{"formula": "GaAlNi3Ta", "sg": "Pmm2", "xc": "r2SCAN meta-GGA", "volume of the unit cell (Z = 1) [Å³]": 75.22, "volume per atom [Å³]": 12.54}
{"formula": "PdLa", "sg": "P63/mmc", "xc": "rev-vdW-DF2", "cell volume V [Å³]": 108.7, "number of atoms in the cell": 4}
{"formula": "CsIBr6", "sg": "R-3m", "xc": "r2SCAN meta-GGA", "unit cell volume (hexagonal axes, Z = 3) [Å³]": 916.5}
{"formula": "CsTlSn2Cl6", "sg": "C2/c", "xc": "r²SCAN+rVV10", "volume of the conventional unit cell [Å³]": 1302, "number of formula units Z": 4}
{"formula": "Al8NiFe4", "sg": "R-3m", "xc": "r2SCAN meta-GGA", "cell volume (hexagonal axes, Z = 3) [Å³]": 578.8}
{"formula": "HfSnS3", "sg": "Pnma", "xc": "MACE-MPA-0 (machine-learned potential)", "unit cell volume (20 atoms) [Å³]": 494.4}
{"formula": "NiRbKO2", "sg": "Cmcm", "xc": "SevenNet-0+D3(BJ) (machine-learned potential)", "cell volume (Z = 4) [Å³]": 422.2}
{"formula": "CrPdO4", "sg": "I41md", "xc": "r2SCAN meta-GGA", "conventional cell volume (Z = 4) [Å³]": 239.8, "volume per atom [Å³]": 9.990}